Simulation summary

1. rocksalt yttrium bismuthide: DFT-PBEsol volume of the conventional unit cell (Z = 4) 242.6 Å³
2. Pb5Ge3O11 (P3): r2SCAN0 unit-cell volume (Z = 3) 973.0 Å³
3. ZrAgZn (P-62m): BEEF-vdW conventional cell volume (9 atoms) 170.9 Å³
4. CGe2Si5 (No. 82): DFT (LDA) unit cell volume (16 atoms) 276.4 Å³, volume per atom 17.28 Å³
5. Ni2PtSi4Zr (No. 6): DFT-PBEsol volume of the unit cell (8 atoms) 115.1 Å³, volume per atom 14.39 Å³
6. GeSe2Sn (No. 12): DFT-PBEsol cell volume 189.9 Å³, number of formula units Z 2
7. Zr2Cu (I4/mmm): DFT-PBE volume of the unit cell 116.9 Å³, number of formula units Z 2
8. C12H23N2P (No. 36): r2SCAN+rVV10 unit-cell volume (Z = 4) 1315 Å³